Ag3Sn2Si3P6 (I-43m)
functional: GW (G0W0@r2SCAN)
calculated band gap Eg: 0.55 eV

cubic ZrCaF6
functional: DD-r2SCANH
calculated band gap Eg: 13.70 eV

InGeCrF6 (P3), +1.5% uniaxial strain along [11-20], other dimensions held
functional: TPSSh
calculated band gap Eg: 2.99 eV

SrZnBiF (strontium zinc bismuth fluoride) (P4/nmm), +1.5% biaxial strain in the (001) plane, other dimensions held
functional: HSE
calculated band gap Eg: 0.37 eV

MgHgZn2O4 (magnesium mercury zinc oxide) (I-42m)
functional: HSE
calculated band gap Eg: 1.77 eV

Cs-Pb-Sn-Bi compound Cs2PbSnBi2 (Pnma)
functional: r²SCAN
calculated band gap Eg: 0.89 eV

CO2-III, at 2 GPa
functional: HSE06+D3
calculated band gap Eg: 8.49 eV

Ca2Ga2O5 (calcium gallium oxide) (Ima2)
functional: AK13
calculated band gap Eg: 3.53 eV

Rb6SnCl8 (rubidium tin chloride) (R-3)
functional: r2SCAN+rVV10
calculated band gap Eg: 4.12 eV

Rb2Hg3Br8 (C2/m)
functional: HSE
calculated band gap Eg: 3.48 eV

MgNaAgSnS4 (I-4)
functional: HSE
calculated band gap Eg: 2.61 eV

KNaLiSb (potassium sodium lithium antimonide) (R3m)
functional: HSEsol
calculated band gap Eg: 0.68 eV

CuScTiS4 (copper scandium titanium sulfide) (Imma)
functional: HSE
calculated band gap Eg: 0.33 eV

Ba3SrNb2O9 (barium strontium niobium oxide) (P-3m1)
functional: DD-r2SCANH
calculated band gap Eg: 5.23 eV

Hf6CrSb2 (hafnium chromium antimonide) (P-62m)
functional: r²SCAN
calculated band gap Eg: 0.00 eV

Ba-Au-In compound BaAu4In (C2/m)
functional: r²SCAN
calculated band gap Eg: 0.00 eV